Q: What does DFT (r2SCAN) give for Zr3AlN (Cmcm)?
A: The shear modulus is 98 GPa and the Young's modulus is 240 GPa.

Task: estimate the r2SCAN+rVV10 result for C₁₀H₄Cl₂N₂S (#2).
Answer: field gradient Vzz (S) 24.0 ×10²¹ V/m², field gradient's asymmetry (S) 0.64, quadrupole coupling size (S) 40.3 MHz and highest NQR line (S) 21.5 MHz

Task: estimate the DFT (r2SCAN) result for Np₂AsON (#156).
Answer: interband ε2 (0.5 eV) 6.9, interband ε2 (0.75 eV) 14, interband ε2 (1 eV) 13, interband ε2 (1.25 eV) 14, interband ε2 (1.5 eV) 13 and interband ε2 (2 eV) 16

Q: What does r2SCAN+D3(BJ) give for C₂₂H₁₈O₂ (#2) (at 0.5 GPa) (remark: doubtful)?
A: The hole mass (harmonic mean over directions) is 3.776 m_e.

Q: What does TPSS give for ZnK₂Cs₂Sb₂ (#166)?
A: The theoretical smallest direct gap is 1.353 eV.

Q: What does r2SCAN shifted to the HSE06 gap give for PtBa₂F₆ (#64)?
A: The onset of direct absorption at 1 per μm is 4.80 eV, the theoretical onset above band gap is 0.14 eV, the onset of direct absorption at 10 per μm is 6.75 eV, the direct absorption at 589 nm is 0.00 per μm and the efficiency of an ideal solar cell 0.5 μm thick by direct absorption is 0.0 %.

Task: estimate the DD-RSH-CAM result for N vacancy in Zn2TaN3 (Cmc21) (site 8b at 0.16 0.17 0.38).
Answer: transition level above valence band (0/-1) 3.39 eV, transition level below conduction band (0/-1) 0.66 eV, transition level above valence band (-1/-2) 3.73 eV and transition level below conduction band (-1/-2) 0.32 eV

Task: estimate the DFT (r2SCAN) result for the (110) surface of BiIrSe (P213) (ending in half a plane of Se over Ir).
Answer: outer atoms move out from slab middle (Se) -0.16 Å

Task: estimate the r2SCAN+U result for MoMn₂Ba₃O₉ (#164).
Answer: resistivity times mean free path along worst axis 457 ×10⁻¹⁶ Ω m² and spin polarisation of current 100 %

Task: estimate the vdW-DF3-opt2 result for Sn₂HfGeO₈(010) surface (#65) (slab thickness = 10.0 Å).
Answer: surface electron affinity 6.0 eV

Task: estimate the r2SCAN shifted to the HSE06 gap result for Cd₂LaLiO₄ (#63).
Answer: onset of direct absorption at 1 per μm 3.52 eV, theoretical onset above band gap 0.44 eV, onset of direct absorption at 10 per μm 4.15 eV, direct absorption at 589 nm 0.00 per μm and efficiency of an ideal solar cell 0.5 μm thick by direct absorption 1.4 %

Task: estimate the DFT (r2SCAN) result for YSeO₄F (#12).
Answer: elastic constant (C44) 14.5 GPa, elastic constant (C55) 41.8 GPa, elastic constant (C66) 13.7 GPa, elastic constant (C15) 10.6 GPa, elastic constant (C25) -4.3 GPa and elastic constant (C35) 10.7 GPa